First-principles data

Ti2IrSi5 [C222], on the lattice of Ti2IrAl5
functional: HISS+SOC
theoretical band gap: 0.00 eV

Ta6Mo5Mn [Immm]
functional: DFT (r2SCAN)
theoretical band gap: 0.00 eV

MgAl2O4 spinel [Fd-3m]
functional: hybrid DFT (HSE06)
theoretical band gap: 7.23 eV

Au3Ag4 [I4/mmm]
functional: MS-B86bl
theoretical band gap: 0.00 eV

CaV2(P2O7)2 [P-1]
functional: hybrid DFT (HSE06)
theoretical band gap: 3.14 eV

RbSr2BiO5 [Immm]
functional: hybrid DFT (HSE06)
theoretical band gap: 2.80 eV

Li2Ni19Si6O32 [R3m]
functional: hybrid DFT (HSE06)
theoretical band gap: 3.92 eV

YFeIrGe2 [I-4m2]
functional: hybrid DFT (HSE06)
theoretical band gap: 0.00 eV

Dy3MgMn4Si4 [P4mm]
functional: DFT (r2SCAN)
remark: 4f levels left out
theoretical band gap: 0.00 eV

Zn3InGaO6 [R3m]
functional: DD-RSH-CAM with spin-orbit coupling
theoretical band gap: 4.19 eV
measured: Zn3InGaO6 (amorphous): optical gap 2.95 eV (298 K, nominal target composition, film Zn content differs, Tauc plot)

Ru6AgCu [C2/m], in the unit cell of Co6AgCu
functional: hybrid DFT (HSE06)
theoretical band gap: 0.00 eV

Cs2RbBr3 [Immm]
functional: hybrid DFT (HSE06)
theoretical band gap: 5.53 eV

Ta2NiSe7 [C2/m]
functional: r2SCAN+rVV10
theoretical band gap: 0.00 eV

chalcopyrite ZnGeSb2 [I-42d], start: r²SCAN
functional: GW (G0W0@r2SCAN)
theoretical band gap: 0.69 eV

Cu2HgGeTeSe3 [Cm]
functional: hybrid DFT (HSE06)
theoretical band gap: 0.46 eV

Na2PbTeO6 [Pnn2]
functional: hybrid DFT (HSE06)
theoretical band gap: 2.63 eV